Simulation summary

When rubidium iron bromide (RbFeBr₃) in C2/c is calculated with r²SCAN+U+rVV10, the mean atoms-in-molecules (AIM) basin volume for Rb is 29.2 Å3, the mean atoms-in-molecules (AIM) basin volume for Fe is 11.5 Å3 and the mean atoms-in-molecules (AIM) basin volume for Br is 35.9 Å3.
When thallium gallium neptunium bromide (TlGa₂NpBr₆) in P2₁/c is calculated with r²SCAN+U, the mean atoms-in-molecules (AIM) basin volume for Tl is 34.0 Å3, the mean atoms-in-molecules (AIM) basin volume for Ga is 27.2 Å3, the mean atoms-in-molecules (AIM) basin volume for Np is 22.3 Å3 and the mean atoms-in-molecules (AIM) basin volume for Br is 40.2 Å3.
When gadolinium magnesium oxide (Gd₂MgO₄) in Pnma is calculated with DFT-r2SCAN, the magnetic moment per atom is 0.00 μB/atom.
We ran PET-OMat-S (machine-learned potential) on barium strontium lead selenide (Ba₂SrPbSe₄) in P2/m ((001) plane strained biaxially by +0.75%) and found that its E_strained − E_unstrained is 0.714 meV/atom and its mean in-plane stress σ_∥ (positive = tensile) is 0.446 GPa.
We ran DFT-r2SCAN on zirconium palladium sulfide (Zr₃PdS) in Cmcm and found that its principal component of the electric field gradient at the sulfur site is 0.98 ×10²¹ V/m², its EFG asymmetry parameter η at the S site is 0.46, its absolute value of the nuclear quadrupole coupling constant of sulfur is 1.64 MHz and its frequency of the uppermost S NQR line is 0.848 MHz.
When ordered Mg₀.₄Hg₀.₆Se₀.₆Te₀.₄ in R3m ((0001) plane strained biaxially by -3%) is calculated with PET-OMAD-S+D3(BJ) (machine-learned potential), the mean atomic volume is 28.2 Å^3/atom.
We ran DFT-HSE06 on Ag2HgGeTe4 in I-4 and found that its calculated smallest direct band-gap energy E_g,dir is 0.57 eV, its calculated electronic band gap E_g with SOC included is 0.30 eV, its theoretical density is 6.40 g/cm^3 and its formation energy ΔE_cp relative to the most competing phases is -14 meV/atom.
We ran DFT-r2SCAN on the (011̄1) surface of barium vanadium oxide (Ba₅V₅O₁₄) in P3̄m1 (Ba termination above Ba and O, from the bulk band edges) and found that its surface ionisation energy is 2.03 eV.